{"formula": "Zr3Mo2Ge3", "sg": "P6_3/mcm", "xc": "DFT (r2SCAN)", "net magnetic moment [μB per formula unit]": 0.00}
{"formula": "YSiF", "sg": "Cmcm", "xc": "vdW-DF-cx", "net magnetic moment [μB per formula unit]": 0.00}
{"formula": "Sc2Se3", "sg": "Fddd", "xc": "hybrid DFT (HSE06)", "net magnetic moment [μB per formula unit]": 0.00}
{"formula": "KTaTe2", "sg": "R3m", "xc": "r2SCAN+rVV10", "net magnetic moment [μB per formula unit]": 0.00}